RbKF6 [I422] by r2SCAN+rVV10 => formation energy per atom -1.59 eV per atom
LiBSiO4 [I-4], at 15 GPa by PBEsol+D3(BJ) => calculated energy gap 7.27 eV